First-principles data

According to r2SCAN, PtCu<sub>22</sub>Au<sub>4</sub> in F-43m has a magnetic moment of 0.00 μB per formula unit.
At the PBE level, MgCo<sub>6</sub>Ga<sub>6</sub> in P6/mmm (remark: another spin order may be lower) shows a magnetic moment of 3.45 μB per formula unit.
At the r2SCANh level, ThHfN<sub>2</sub>H<sub>2</sub> in I-42d shows a magnetic moment of 0.00 μB per formula unit.
According to optB88-vdW, tetragonal Mn<sub>2</sub>B in I4/mcm (remark: in its own antiferromagnetic order) has a magnetic moment of 0.00 μB per formula unit.
According to r2SCAN, LiGePS in Pca2<sub>1</sub> has a magnetic moment of 0.00 μB per formula unit.
According to r2SCAN+rVV10, Zr3Ni3Sb4 in I-43d has a magnetic moment of 0.00 μB per formula unit.
At the r2SCAN+rVV10 level, Ba<sub>2</sub>HOI in Cmme shows a magnetic moment of 0.00 μB per formula unit.
According to HSE06, Ni<sub>2</sub>Cu in C2/c (remark: doubtful: the cells may be in different spin or electronic states, so their differences needn't come from the stated change; another spin order may be lower) has a magnetic moment of 1.78 μB per formula unit.
According to r2SCANh, K<sub>2</sub>CdSiTe<sub>2</sub>Se<sub>2</sub> in Fmm2 has a magnetic moment of 0.00 μB per formula unit.
According to r2SCAN+U, TlCr<sub>2</sub>HfO<sub>8</sub> in P2/c has a magnetic moment of 1.00 μB per formula unit.
According to r2SCAN+rVV10, Na<sub>2</sub>InAlS<sub>4</sub> in I-4 has a magnetic moment of 0.00 μB per formula unit.
According to PBE, BaICl in Pnma has a magnetic moment of 0.00 μB per formula unit.
At the HSEsol level, SrSbO3 in R-3 shows a magnetic moment of 0.00 μB per formula unit.
At the r2SCAN level, Re<sub>3</sub>BeAlSi<sub>4</sub> in Cm shows a magnetic moment of 0.00 μB per formula unit.
According to r2SCAN+rVV10, KTlS in P21/m has a magnetic moment of 0.00 μB per formula unit.
According to HSEsol, Fe<sub>2</sub>(SeO<sub>3</sub>)<sub>3</sub> in P6<sub>3</sub>/m (remark: in its own antiferromagnetic order) has a magnetic moment of 0.00 μB per formula unit.